orthorhombic Ca2YGa8 (Immm, #71); r2SCAN meta-GGA; Ca 3d partial density of states at the Fermi level per eV per Ca atom 0.26; Y 4d partial density of states at the Fermi level per eV per Y atom 0.76; Ga 4s partial density of states at the Fermi level per eV per Ga atom 0.036; Ga 4p partial density of states at the Fermi level per eV per Ga atom 0.20
tetragonal Sc2VPd9 (P4/mmm, #123); r2SCAN meta-GGA; Sc 3d partial density of states at the Fermi level per eV per Sc atom 0.20; V 3d partial density of states at the Fermi level per eV per V atom 1.25; Pd 4d partial density of states at the Fermi level per eV per Pd atom 0.28
cubic Li2PtSb (F-43m, #216); r2SCAN meta-GGA; Pt 5d partial density of states at the Fermi level per eV per Pt atom 0.36; Sb 5s partial density of states at the Fermi level per eV per Sb atom 0.035; Sb 5p partial density of states at the Fermi level per eV per Sb atom 0.60
tetragonal NiPd6Cu (P4/mmm, #123); r2SCAN meta-GGA; Ni 3d partial density of states at the Fermi level per eV per Ni atom 1.53; Pd 4d partial density of states at the Fermi level per eV per Pd atom 1.01; Cu 3d partial density of states at the Fermi level per eV per Cu atom 0.21
orthorhombic Ti8FeGa2 (Immm, #71); r2SCAN meta-GGA; Ti 3d partial density of states at the Fermi level per eV per Ti atom 0.71; Fe 3d partial density of states at the Fermi level per eV per Fe atom 0.31; Ga 4s partial density of states at the Fermi level per eV per Ga atom 0.008; Ga 4p partial density of states at the Fermi level per eV per Ga atom 0.13
tetragonal MgFe2Rh4Al (P4/mmm, #123); r2SCAN meta-GGA; Fe 3d partial density of states at the Fermi level per eV per Fe atom 0.043; Rh 4d partial density of states at the Fermi level per eV per Rh atom 0.073; Al 3p partial density of states at the Fermi level per eV per Al atom 0.12
Ba5Mg19Si12 (P-62m); r2SCAN meta-GGA; Ba 5d partial density of states at the Fermi level per eV per Ba atom 0.058; Si 3p partial density of states at the Fermi level per eV per Si atom 0.046
trigonal CaZn2BiSb (P3m1, #156); r2SCAN+rVV10; Ca 3d partial density of states at the Fermi level per eV per Ca atom 0.004; Zn 3d partial density of states at the Fermi level per eV per Zn atom 0.001; Bi 6s partial density of states at the Fermi level per eV per Bi atom 0.002; Bi 6p partial density of states at the Fermi level per eV per Bi atom 0.054; Sb 5s partial density of states at the Fermi level per eV per Sb atom 0.002; Sb 5p partial density of states at the Fermi level per eV per Sb atom 0.032
orthorhombic Zr6O2N (Pnnm, #58); r2SCAN meta-GGA; Zr 4d partial density of states at the Fermi level per eV per Zr atom 0.62; O 2p partial density of states at the Fermi level per eV per O atom 0.056; N 2p partial density of states at the Fermi level per eV per N atom 0.081
Ta3RhIr2 (P4/mmm); r2SCAN meta-GGA; Ta 5d partial density of states at the Fermi level per eV per Ta atom 0.86; Rh 4d partial density of states at the Fermi level per eV per Rh atom 0.37; Ir 5d partial density of states at the Fermi level per eV per Ir atom 0.36
HfNb3Ru4 (Pmmm); r2SCAN meta-GGA; Hf 5d partial density of states at the Fermi level per eV per Hf atom 0.26; Nb 4d partial density of states at the Fermi level per eV per Nb atom 1.31; Ru 4d partial density of states at the Fermi level per eV per Ru atom 0.79
monoclinic Zn2In2Sn (P2/m, #10); r2SCAN meta-GGA; Zn 3d partial density of states at the Fermi level per eV per Zn atom 0.009; In 5s partial density of states at the Fermi level per eV per In atom 0.13; In 5p partial density of states at the Fermi level per eV per In atom 0.35; Sn 5s partial density of states at the Fermi level per eV per Sn atom 0.073; Sn 5p partial density of states at the Fermi level per eV per Sn atom 0.45
tetragonal La3O4Te (P4/mmm, #123); r2SCAN meta-GGA; La 5d partial density of states at the Fermi level per eV per La atom 0.012; La 4f partial density of states at the Fermi level per eV per La atom 0.032; O 2p partial density of states at the Fermi level per eV per O atom 0.39; Te 5s partial density of states at the Fermi level per eV per Te atom 0.006; Te 5p partial density of states at the Fermi level per eV per Te atom 0.82
monoclinic Y2Ga2Al (C2/m, #12); r2SCAN meta-GGA; Y 4d partial density of states at the Fermi level per eV per Y atom 0.76; Ga 4s partial density of states at the Fermi level per eV per Ga atom 0.035; Ga 4p partial density of states at the Fermi level per eV per Ga atom 0.22; Al 3p partial density of states at the Fermi level per eV per Al atom 0.20
monoclinic Ag6Au2Ga (C2/m, #12); r2SCAN meta-GGA; Ag 4d partial density of states at the Fermi level per eV per Ag atom 0.040; Au 5d partial density of states at the Fermi level per eV per Au atom 0.090; Ga 4s partial density of states at the Fermi level per eV per Ga atom 0.14; Ga 4p partial density of states at the Fermi level per eV per Ga atom 0.42
tetragonal Ba3NiO5 (I4/mcm, #140); r2SCAN+U; Ba 5d partial density of states at the Fermi level per eV per Ba atom 0.046; Ni 3d partial density of states at the Fermi level per eV per Ni atom 0.62; O 2p partial density of states at the Fermi level per eV per O atom 0.39
orthorhombic Hf3Pd4P3 (Pnma, #62); r2SCAN meta-GGA; Hf 5d partial density of states at the Fermi level per eV per Hf atom 0.83; Pd 4d partial density of states at the Fermi level per eV per Pd atom 0.26; P 3p partial density of states at the Fermi level per eV per P atom 0.14
TaIrB3 (Cmcm); r2SCAN meta-GGA; Ta 5d partial density of states at the Fermi level per eV per Ta atom 0.50; Ir 5d partial density of states at the Fermi level per eV per Ir atom 0.36; B 2p partial density of states at the Fermi level per eV per B atom 0.088
orthorhombic NbVNi6 (Pmm2, #25); r2SCAN meta-GGA; Nb 4d partial density of states at the Fermi level per eV per Nb atom 0.56; V 3d partial density of states at the Fermi level per eV per V atom 1.35; Ni 3d partial density of states at the Fermi level per eV per Ni atom 0.57
monoclinic La2Co2Ge2N (C2/m, #12); r2SCAN meta-GGA; La 5d partial density of states at the Fermi level per eV per La atom 0.38; La 4f partial density of states at the Fermi level per eV per La atom 0.076; Co 3d partial density of states at the Fermi level per eV per Co atom 0.53; Ge 4s partial density of states at the Fermi level per eV per Ge atom 0.020; Ge 4p partial density of states at the Fermi level per eV per Ge atom 0.30; N 2p partial density of states at the Fermi level per eV per N atom 0.14
rhombohedral Sr2Ag7 (R-3m, #166); r2SCAN meta-GGA; Sr 4d partial density of states at the Fermi level per eV per Sr atom 0.78; Ag 4d partial density of states at the Fermi level per eV per Ag atom 0.061
TiMoAuAl (Pmmm); r2SCAN meta-GGA; Ti 3d partial density of states at the Fermi level per eV per Ti atom 0.65; Mo 4d partial density of states at the Fermi level per eV per Mo atom 1.04; Au 5d partial density of states at the Fermi level per eV per Au atom 0.093; Al 3p partial density of states at the Fermi level per eV per Al atom 0.16
cubic Ti3Cu3N (Fd-3m, #227); r2SCAN meta-GGA; Ti 3d partial density of states at the Fermi level per eV per Ti atom 1.31; Cu 3d partial density of states at the Fermi level per eV per Cu atom 0.19; N 2p partial density of states at the Fermi level per eV per N atom 0.039
SrCrRuP2 (I-4m2); r2SCAN meta-GGA; Sr 4d partial density of states at the Fermi level per eV per Sr atom 0.19; Cr 3d partial density of states at the Fermi level per eV per Cr atom 0.37; Ru 4d partial density of states at the Fermi level per eV per Ru atom 0.52; P 3p partial density of states at the Fermi level per eV per P atom 0.18